We ran r²SCAN on monoclinic LiBO$_2$ in P2$_1$/c and found that its total spin moment per formula unit is 0.00 μB.
We ran HSE06+D3 on NaN3 in P4/mbm and found that its magnetic moment is 0.00 μB per formula unit.
We ran GGA-PBEsol on tetragonal CrPt$_6$Mn in P4/mmm (remark: other calculations of this phase find no net moment) and found that its magnetic moment is 6.71 μB per formula unit.
We ran r²SCAN on orthorhombic RaAl$_4$O$_7$ in Pnma and found that its total spin moment is 0.00 μB per formula unit.
We ran r²SCAN on tetragonal Ba$_2$Nb$_5$O$_8$ in P4/mmm and found that its net magnetisation is 0.00 μB per formula unit.
When Sr3Fe2O5Br2 in I4/mmm is calculated with LDA (remark: other calculations of this phase find no net moment), the net moment m per formula unit is 6.81 μ_B.
When hexagonal NaLi$_2$N in P6$_3$/mmc is calculated with r²SCAN, the net magnetic moment is 0.00 μB per formula unit.
When cubic perovskite CsPbF$_3$ is calculated with r2SCAN+rVV10, the magnetic moment is 0.00 μB/formula unit.